DFT results

Within r2SCAN+U shifted to the HSE06 gap, ZnIn2CrF6 [I4/mmm] is found to have a static refractive index n(0) of 1.88, an ε∞ of 3.54, a refractive index at 589 nm of 1.95, a birefringence Δn at long wavelengths of 0.012, a Δn(589 nm) of 0.008 and an Abbe value of 17. Within HSE06, Pt2PbSi2 [P63/mmc] is found to have a mean atomic volume of 18.3 Å3/atom.